fischesserite Ag3AuSe2 was studied in r2SCAN meta-GGA, where its B/G ratio equals 4.31, its longitudinal sound velocity equals 2.89 km s⁻¹, its transverse wave speed cT equals 1.22 km s⁻¹, its mean acoustic wave velocity equals 1.38 km s⁻¹, its T_Debye equals 148 K and its glass limit of κ_lat equals 0.39 W/(m·K).
Ir2AgGa2 (P4/mbm) was studied in r2SCAN meta-GGA (remark: metallic, and in good metals electrons carry most of the heat), where its B/G ratio equals 3.63, its longitudinal sound velocity equals 4.38 km s⁻¹, its transverse wave speed cT equals 1.97 km s⁻¹, its mean acoustic wave velocity equals 2.22 km s⁻¹, its T_Debye equals 266 K and its glass limit of κ_lat equals 0.75 W/(m·K).
LaNi5Sn (P63/mmc) was studied in r2SCAN meta-GGA (remark: metallic, and in good metals electrons carry most of the heat), where its B/G ratio equals 2.96, its longitudinal sound velocity equals 4.78 km s⁻¹, its transverse wave speed cT equals 2.30 km s⁻¹, its mean acoustic wave velocity equals 2.59 km s⁻¹, its T_Debye equals 314 K and its glass limit of κ_lat equals 0.87 W/(m·K).
Within r2SCAN meta-GGA, LaPd6Ga4 (P-6m2) (remark: metallic, and in good metals electrons carry most of the heat) is found to have a B/G ratio of 3.31, a longitudinal sound velocity of 4.52 km s⁻¹, a transverse wave speed cT of 2.10 km s⁻¹, a mean acoustic wave velocity of 2.36 km s⁻¹, a T_Debye of 275 K and a glass limit of κ_lat of 0.74 W/(m·K).
Within r2SCAN meta-GGA, GdCu2In (Fm-3m) (remark: metallic, and in good metals electrons carry most of the heat) is found to have a B/G ratio of 2.29, a longitudinal sound velocity of 4.00 km s⁻¹, a transverse wave speed cT of 2.10 km s⁻¹, a mean acoustic wave velocity of 2.35 km s⁻¹, a T_Debye of 266 K and a glass limit of κ_lat of 0.66 W/(m·K).
Within r2SCAN meta-GGA, Y11In6Ge4 (I4/mmm) (remark: metallic, and in good metals electrons carry most of the heat) is found to have a B/G ratio of 1.55, a longitudinal sound velocity of 4.64 km s⁻¹, a transverse wave speed cT of 2.73 km s⁻¹, a mean acoustic wave velocity of 3.03 km s⁻¹, a T_Debye of 305 K and a glass limit of κ_lat of 0.65 W/(m·K).
Within r2SCAN meta-GGA, LaCoRhGa2 (P21/m) (remark: metallic, and in good metals electrons carry most of the heat) is found to have a B/G ratio of 2.40, a longitudinal sound velocity of 4.30 km s⁻¹, a transverse wave speed cT of 2.22 km s⁻¹, a mean acoustic wave velocity of 2.49 km s⁻¹, a T_Debye of 283 K and a glass limit of κ_lat of 0.71 W/(m·K).
Within r2SCAN meta-GGA, VMn6Al5 (Immm) (remark: metallic, and in good metals electrons carry most of the heat) is found to have a B/G ratio of 1.65, a longitudinal sound velocity of 5.69 km s⁻¹, a transverse wave speed cT of 3.29 km s⁻¹, a mean acoustic wave velocity of 3.65 km s⁻¹, a T_Debye of 452 K and a glass limit of κ_lat of 1.2 W/(m·K).